Computed values

Compound, Symmetry, measured, Method, Enthalpy of formation [eV/atom]
ordered CaIn0.75Al0.25, P4/mmm, -, r2SCAN, -0.48
Sr2TmNbO6, Imm2, -, r2SCAN, -3.38
Na2In3Br4Cl, C2/m, -, PBEsol, -1.09
ScNb2O6, P42/mnm, -, r2SCAN, -3.12
Bi3CmRu4O14, R-3m, -, r2SCAN, -1.49
Ta2CoB2, Immm, -, r2SCAN, -0.69
Sc3As2S, Immm, -, r2SCAN, -1.80
BiCl3, R-3c, BiCl3 (phase not stated): formation enthalpy = -379.1 kJ/mol (298 K), r2SCAN, -1.14